Crystal; Symmetry; Case; Functional; Mean atomic volume [Å³ per atom]
TiRh2Zn; P4/mmm, No. 123; -; PET-MAD-S 1.6 (machine-learned potential); 14.0
MnGa2Al6; P-62m, No. 189; -1% uniaxial strain along [0001]; MACE-MPA-0 (machine-learned potential); 15.3
HfNbRh6; P4/mmm, No. 123; -; PET-OMat-S (machine-learned potential); 15.0
Al4PN3; Pm-3m, No. 221; -; DFT-LDA; 10.1